Q: What does DFT (PBEsol) give for TaWIrRh5 (Amm2)?
A: The electronic DOS in a window of about ±0.2 eV centered on the Fermi energy is 0.567 states/eV per atom, the Hill shear modulus is 167.5 GPa, the Hill-averaged Young's modulus is 427.4 GPa, the polycrystalline Poisson's ratio ν (Hill average) is 0.276, the longitudinal wave speed cL in a polycrystal is 5.860 km s⁻¹ and the transverse sound velocity vt of the polycrystalline aggregate is 3.259 km s⁻¹.

Task: estimate the r2SCAN + SOC result for electrons in the conduction band of BiInSe2 (C2/m) (remark: The undoped crystal's own electrons and holes change the coefficient by 10 μV/K or more up to 10²⁰ per cm³ at 300 K, up to 10²⁰ at 600 K and up to 10²⁰ at 900 K, and the second set's often at heavier doping and lower temperature too. Those values, of which some even have their sign reversed, hang on the overlap, and on giving electrons and holes the same relaxation time. r2SCAN can close a real gap. HSE06 gives these bands no gap).
Answer: maximum power factor per unit relaxation time (PF/τ) at 300 K 1.9 ×10¹⁰ W/(m K² s), maximum power factor per unit relaxation time (PF/τ) at 600 K 6.6 ×10¹⁰ W/(m K² s) and maximum power factor per unit relaxation time (PF/τ) at 900 K 12 ×10¹⁰ W/(m K² s)

Q: What does r2SCAN meta-GGA give for Rb2Sn2Ge2O7 (P-3m1)?
A: The electron density-of-states effective mass is 1.1 m_e, the conduction band effective density of states Nc at 300 K is 2.7e+19 per cm³, the energy separation between the two lowest conduction bands is 1.94 eV, the hole effective mass mh* is 2.6 m_e, the mh* (DOS) is 4.3 m_e and the effective density of states for holes at T = 300 K is 2.2e+20 per cm³.

Task: estimate the r2SCAN meta-GGA result for TaPd2Au2 (C2/m).
Answer: elastic stiffness constant C44 114 GPa, elastic stiffness constant C55 63.4 GPa, elastic stiffness constant C66 107 GPa, elastic stiffness constant C15 17.0 GPa, elastic stiffness constant C25 -0.2 GPa and elastic stiffness constant C35 -14.5 GPa

Q: What does r2SCAN meta-GGA give for YPdPtIn (P-3m1)?
A: The mean Bader basin volume V_Bader of Y is 15.0 Å³, the mean Bader basin volume V_Bader of Pd is 21.6 Å³, the mean Bader basin volume V_Bader of Pt is 24.9 Å³ and the mean Bader basin volume V_Bader of In is 19.4 Å³.

Task: estimate the a dielectric-dependent hybrid + SOC result for the interface of LaGaO3 with K0.5Ag0.5TaO3 on a (001) BaTiO3 substrate (remark: this method failed a lab check: barrier for electrons).
Answer: conduction-band edge of K0.5Ag0.5TaO3 above that of LaGaO3 -1.66 eV

Q: What does r2SCAN meta-GGA give for NaPH (P1)?
A: The average electron effective mass is 0.48 m_e.

Task: estimate the r2SCAN meta-GGA result for Zr3V3C (Fd-3m).
Answer: maximum atomic magnetic moment μ_max 1.28 μB, volume magnetization μ0M 0.00 T, absolute value of the spin polarization at EF 0.00 % and E(lowest non-FM order) − E(FM) -7 meV per magnetic atom

Q: What does r2SCAN meta-GGA give for a neutral ruthenium vacancy (site 2 of 3) in WRu5Al4 (P4/mmm) (40 atoms per supercell)?
A: The electronic DOS in a window of about ±0.4 eV centered on the Fermi energy is 0.655 states/eV per atom.

Q: What does r2SCAN meta-GGA give for Ba2PdZnAl6 (R-3m)?
A: The compression modulus is 59 GPa.

Q: What does r2SCAN meta-GGA give for MgNbNi6 (P4/mmm)?
A: The plasma energy is 2.57 eV, the Fermi velocity vF (rms) is 2.36 ×10⁵ m/s, the bulk resistivity × electron mean free path is 23.7 ×10⁻¹⁶ Ω m², the ħω_p,min is 1.58 eV, the max. plasma freq. is 2.94 eV and the resistivity–mean free path product along the best axis is 20.0 ×10⁻¹⁶ Ω m².

Q: What does r2SCAN meta-GGA give for Hf2MoMn3 (R-3m) (remark: metallic, and in good metals electrons carry most of the heat)?
A: The K/μ is 1.89, the longitudinal wave velocity is 4.88 km s⁻¹, the shear wave velocity is 2.72 km s⁻¹, the vm is 3.02 km s⁻¹, the Debye temperature is 361 K and the κph,min is 0.92 W m⁻¹ K⁻¹.

Q: What does r2SCAN meta-GGA give for SrZnOS (P63mc)?
A: The F_vib(50 K) is 42 meV per atom, the F_vib(100 K) is 39 meV per atom, the F_vib(200 K) is 23 meV per atom, the F_vib(298 K) is -2 meV per atom, the F_vib(600 K) is -121 meV per atom and the F_vib(1000 K) is -336 meV per atom.

Q: What does r2SCAN meta-GGA give for La6Pt13Al4 (Im-3m)?
A: The principal EFG component Vzz at the La site is 14.7 ×10²¹ V/m², the quadrupole asymmetry parameter for lanthanum is 0.00, the magnitude of the La quadrupole coupling constant is 73.1 MHz, the highest nuclear quadrupole resonance frequency of lanthanum is 15.7 MHz, the principal EFG component Vzz at the Al site is 4.19 ×10²¹ V/m² and the quadrupole asymmetry parameter for aluminum is 0.00.

Q: What does r2SCAN meta-GGA give for Y2In3Ga2 (Cmmm)?
A: The average net Bader charge per Y atom is 1.56 e, the average net Bader charge per In atom is -0.33 e and the average net Bader charge per Ga atom is -1.07 e.

Task: estimate the r2SCAN meta-GGA result for LaTeF (P-6m2).
Answer: ε(0) 17.6

Task: estimate the r2SCAN with HSE06 band edges result for interstitial oxygen in silver(I) permanganate (P21/c).
Answer: no-phonon line energy for electron trapping by the defect in charge state +1 0.83 eV, Franck-Condon shift dFC for capture of an electron by a center of charge +1 0.12 eV, emission maximum assuming radiative electron capture by a center of charge +1 0.71 eV and emission linewidth at 300 K for electron capture by the +1 charge state 0.18 eV

Task: estimate the r2SCAN+U result for CaY2MoO6 (P1) (remark: Some of its fitted couplings may be false, so none of these values can be relied on).
Answer: avg. spin mag. moment per Mo (own + induced) 2 μB

Task: estimate the DFT-LDA result for a phosphorus dopant on a sulfur site (next to 2 Ca and 4 Ge) in Ca3GeS4 (Pmm2) (1 of 16 replaced).
Answer: calculated widest band gap in the vicinity of the Fermi level 1.334 eV and calculated energy separation between the highest filled and lowest empty states 0.000 eV

Task: estimate the rMS-RPBEl result for a phosphorus dopant on an oxygen site (site 1 of 2) in MgY2HfO6 (R3) (1 of 24 replaced) (remark: doubtful: it includes the strain energy of another functional's geometry).
Answer: ΔE_sub 7.32 eV

Q: What does r2SCAN meta-GGA give for Y2CuZn (P4/mmm)?
A: The ratio of absorption cross-section to particle volume for a small sphere suspended in water at wavelengths of 400 to 700 nm is 21 μm²/μm³ and the ratio of absorption cross-section to particle volume for a small sphere suspended in water at wavelengths of 700 to 1350 nm is 8.8 μm²/μm³.

Q: What does r2SCAN+rVV10 give for glassy arsenic-antimony-sulfur (28 at.% As, 32 at.% Sb and 40 at.% S) (remark: a learned potential made the glass; this method failed its lab check; its conductivities tend to be low)?
A: The thermal conductivity at 100 K from Allen-Feldman theory is 0.147 W m⁻¹ K⁻¹, the thermal conductivity at 150 K from Allen-Feldman theory is 0.160 W m⁻¹ K⁻¹, the thermal conductivity at 200 K from Allen-Feldman theory is 0.167 W m⁻¹ K⁻¹, the thermal conductivity at 250 K from Allen-Feldman theory is 0.170 W m⁻¹ K⁻¹, the thermal conductivity at 400 K from Allen-Feldman theory is 0.174 W m⁻¹ K⁻¹ and the thermal conductivity at 500 K from Allen-Feldman theory is 0.176 W m⁻¹ K⁻¹.

Q: What does r2SCAN and PBEsol+U give for Ag2NiGeS4 (P1) (remark: signs depend on the cell's orientation)?
A: The piezoelectric matrix element e11 (stress-charge form) is 0.00 C/m², the piezoelectric matrix element e12 (stress-charge form) is -0.07 C/m², the piezoelectric matrix element e13 (stress-charge form) is 0.04 C/m², the piezoelectric matrix element e14 (stress-charge form) is 0.34 C/m², the piezoelectric matrix element e15 (stress-charge form) is 0.05 C/m² and the piezoelectric matrix element e16 (stress-charge form) is -0.15 C/m².

Task: estimate the HSE06+D3 result for SiS (P21/c).
Answer: magnetization M 0.00 Bohr magnetons per atom

Q: What does r2SCAN+rVV10 give for TlNdSiS4 (P21/m)?
A: The mean Bader basin volume V_Bader of Tl is 30.2 Å³, the mean Bader basin volume V_Bader of Nd is 18.9 Å³, the mean Bader basin volume V_Bader of Si is 5.3 Å³ and the mean Bader basin volume V_Bader of S is 29.7 Å³.

Task: estimate the r2SCAN and HSE06 result for Sr2ZnIrO6 (P-1).
Answer: ε(0) 23.4

Q: What does r2SCAN meta-GGA give for SrCu2Sb2 (P4/nmm)?
A: The ratio of absorption cross-section to particle volume for a small sphere suspended in water at wavelengths of 400 to 700 nm is 12 μm²/μm³ and the ratio of absorption cross-section to particle volume for a small sphere suspended in water at wavelengths of 700 to 1350 nm is 9.9 μm²/μm³.

Task: estimate the r2SCAN meta-GGA result for the 193Ir Mössbauer spectrum of CdIr2Se4 (Fd-3m).
Answer: Ir IS vs. Ir metal -0.72 mm/s

Task: estimate the r2SCAN+rVV10 result for a zinc dopant on an aluminum site (site 6 of 6) in CoCu3Al6 (P3m1) (1 of 18 replaced).
Answer: electronic DOS in a window of about ±0.4 eV centered on the Fermi energy 0.194 states/eV per atom

Task: estimate the r2SCAN meta-GGA result for MnPd5In2 (Fmmm).
Answer: d ln M/d ln V 0.22 and hydrostatic bulk modulus 144 GPa

Q: What does r2SCAN+rVV10 give for MgGeAs2 (100)/ThOSe (001)?
A: The interfacial work of separation is 0.621 J/m^2, the shortest interatomic distance across the interface is 2.84 Å and the interface dipole is 0.0614 eV.

Q: What does r2SCAN+rVV10 give for Cs2ThUS6 (Fm-3m)?
A: The calculated min. direct gap (incl. SOC) is 0.56 eV.